DFT results

Crystal	Theory	Result
bilayer with BiBrTe on top of SnS₂	HSE06 with r2SCAN's spin-orbit shift	computed E_g(SnS₂) 2.46 eV
bilayer with PtTeSe on top of GaSe	HSE06 with r2SCAN's spin-orbit shift	computed E_g(GaSe) 2.983 eV; computed E_g(PtTeSe) 1.131 eV
SnS on SiH	HSE06 with r2SCAN's spin-orbit shift	computed E_g(SiH) 2.91 eV; computed E_g(SnS) 2.13 eV
bilayer with WTeS on top of WTeSe	HSE06 with r2SCAN's spin-orbit shift	computed E_g(WTeSe) 1.493 eV; computed E_g(WTeS) 1.649 eV
bilayer with BiTeCl on top of MoS₂	HSE06 with r2SCAN's spin-orbit shift	computed E_g(MoS₂) 2.07 eV
bilayer with MoTeS on top of PtSTe	HSE06 with r2SCAN's spin-orbit shift	computed E_g(PtSTe) 1.23 eV; computed E_g(MoTeS) 1.49 eV
bilayer with PtSeTe on top of MoSeTe	HSE06 with r2SCAN's spin-orbit shift	computed E_g(MoSeTe) 1.592 eV; computed E_g(PtSeTe) 1.131 eV
bilayer with WSTe on top of W₀.₅Mo₀.₅Se₂	HSE06 with r2SCAN's spin-orbit shift	computed E_g(W0.5Mo0.5Se2) 1.759 eV; computed E_g(WSTe) 1.649 eV